{"compound": "NaTb(SO4)2·H2O", "space_group": "P3121", "method": "DFT-r2SCAN", "electric field gradient V_zz at Na [×10²¹ V/m²]": -1.01, "quadrupole asymmetry parameter for sodium": 0.67, "magnitude of e²qQ/h at the Na site [MHz]": 2.55, "highest pure quadrupole resonance frequency of sodium [MHz]": 1.37, "electric field gradient V_zz at H [×10²¹ V/m²]": 4.18, "quadrupole asymmetry parameter for hydrogen": 0.12}
{"compound": "rhombohedral Cr4Si3", "space_group": "R-3", "method": "DFT-r2SCAN", "enthalpy of formation [eV per atom]": -0.06}
{"compound": "BiScS3", "space_group": "R3c", "method": "DFT-r2SCAN", "maximum longitudinal piezoelectric stress coefficient [C m⁻²]": 1.93, "largest longitudinal piezoelectric modulus d [pC/N]": 23.8, "largest shear piezoelectric modulus d [pC/N]": 40.1, "magnitude of the hydrostatic piezoelectric strain constant [pC/N]": 23.3, "maximum longitudinal piezoelectric voltage coefficient [mV m/N]": 59.0, "largest squared thickness coupling factor [%]": 9.7}
{"compound": "orthorhombic Y2Te3", "space_group": "Fddd", "method": "r2SCAN shifted to the HSE06 gap+SOC", "computed onset energy in excess of the band gap E_g [eV]": 1.03, "direct optical absorption onset E_onset at 10 μm⁻¹ [eV]": 2.17, "direct-transition absorption coefficient α(589 nm) [per μm]": 6.4, "limiting efficiency of a 0.5-micrometre-thick solar cell based on the direct absorption spectrum [%]": 9.7}
{"compound": "hexagonal Cs2W3O9(TeO3)", "space_group": "P63", "method": "PBE0", "ε_inf": 3.74}
{"compound": "orthorhombic BaAg2ZnGe", "space_group": "Imm2", "method": "HSEsol", "volume per atom [A^3/atom]": 22.6}
{"compound": "monoclinic MgSn2F6", "space_group": "P21/c", "method": "DFT-HSE06", "ε_inf": 2.38, "n": 1.54, "optical anisotropy Δn": 0.035, "sub-bandgap reflectance": 0.046, "high-frequency polarizability α_∞ [Å³ per formula unit]": 12.6}
{"compound": "trigonal RbCr(SO4)2", "space_group": "P-3", "method": "r2SCAN+U", "average on-site plus induced spin moment μ_s per Cr [Bohr magnetons]": 3}
{"compound": "MgYAl", "system": "slab cut parallel to the (10-10) plane, ca. 9 Å thick, outermost yttrium exchanged for scandium", "method": "DFT-HSE06", "computed band gap [eV]": 0.00}
{"compound": "monoclinic Sr3Au2Sn2 (001) surface", "space_group": "C2/m", "system": "t_film = 15.1 Å", "method": "r2SCAN+D3(BJ)-ATM", "average DOS within approximately ±0.2 eV of the Fermi level [states/eV per atom]": 0.767}
{"compound": "monoclinic Sb2AsP", "space_group": "Pm", "method": "r2SCAN+rVV10", "electric field gradient V_zz at As [×10²¹ V/m²]": -2.12, "quadrupole asymmetry parameter for arsenic": 0.55, "magnitude of e²qQ/h at the As site [MHz]": 16.0, "highest pure quadrupole resonance frequency of arsenic [MHz]": 8.38, "electric field gradient V_zz at P [×10²¹ V/m²]": -2.46, "quadrupole asymmetry parameter for phosphorus": 0.18}
{"compound": "monoclinic RbCuScCl6", "space_group": "C2", "method": "r2SCAN+rVV10", "energy above the hull (EAH) [meV atom⁻¹]": 42, "atomisation energy per atom [eV per atom]": 3.79, "mass density [g/cm³]": 2.67}